DFT results

O12 Pu3 Tl2 Zn1 (C2/m, monoclinic)
functional: r2SCAN
electron density-of-states effective mass: 6.8 m₀
conduction band effective density of states N_c at room temperature: 4.4e+20 cm⁻³
splitting between the lowest CB and the next like-spin CB: 0.04 eV
hole effective mass m_p*: 6.8 m₀
hole density-of-states effective mass: 7.2 m₀
effective density of states in the valence band at room temperature: 4.9e+20 cm⁻³

Ca8 N4 P1 (F4̄3m, cubic)
functional: WC
remark: doubtful: the average over energy may be far from the value at the Fermi level itself, and can even change the other way
average DOS within approximately ±0.4 eV of the Fermi level: 0.196 states/eV per atom

SrNi₂(PO₄)₂·2H₂O (C2/m, monoclinic)
functional: r2SCAN+U
splitting between the top valence band and the next same-spin band: 0.23 eV

In1 Se2 Ti1 (R3m, rhombohedral)
functional: r2SCAN
computed electronic band gap: 0.00 eV

YAuSi (P63/mmc), (10-10) surface, ending in half a plane of Y over AuSi
functional: r2SCAN
mean of the two principal surface stresses (tension positive): -0.7 N/m

Ag1 Cr4 In1 Se8 (F4̄3m, cubic)
functional: r2SCAN and HSE06
static dielectric constant: 11.6

Li1 Nb4 O6 (Pmmm, orthorhombic)
functional: r2SCAN
imaginary dielectric function ε_2 (interband only) at 0.5 eV: 4.4
imaginary dielectric function ε_2 (interband only) at 0.75 eV: 4.6
imaginary dielectric function ε_2 (interband only) at 1 eV: 7.3
imaginary dielectric function ε_2 (interband only) at 1.25 eV: 7.2
imaginary dielectric function ε_2 (interband only) at 1.5 eV: 8.4
imaginary dielectric function ε_2 (interband only) at 2 eV: 13

rutile molybdenum(IV) oxide (P4₂/mnm, tetragonal)
functional: r2SCAN+U
compressive thermal stress along a per unit temperature rise in a fixed cell at room temperature: 2.8 MPa/K
b-axis thermal pressure coefficient at room temperature: 2.8 MPa/K
compressive thermal stress along c per unit temperature rise in a fixed cell at room temperature: 3.1 MPa/K